Formula  Space group  Case  Theory  Average κ_L at 300 K (MLIP, BTE) [W/mK]  Largest principal value of the lattice thermal conductivity tensor at 300 K (machine learning interatomic potential, phonon BTE) [W/mK]  κ_L along the lowest-κ direction at 300 K (MLIP, BTE) [W/mK]  Anisotropy factor κ_lat(max)/κ_lat(min) at T = 300 K from the BTE with MLIP force constants  Direction-averaged LTC in the isotopically pure limit at 300 K (MLP-based phonon BTE) [W/mK]  Phonon ⟨Γ/ω⟩ at 300 K (MLIP, BTE) [%]
La₄Se₂O₇  P1̄, triclinic  temperature: 300  Boltzmann equation in PET-MAD, on a structure that the potential relaxed and DFT didn't  1.20  1.52  0.75  2.03  1.20  5.26